Crystal & Symmetry & Method & Result \\
\hline
Cu$_{2}$SrTe$_{2}$ & I4/mmm & PET-MAD-S 1.6 (machine-learned potential) & cell volume 243.7 Å³; number of formula units Z 2 \\
AlCoMnO$_{4}$ & P4$_{1}$22 & r²SCAN+U & cell volume V (Z = 4) 283.6 Å³; volume per atom 10.13 Å³ \\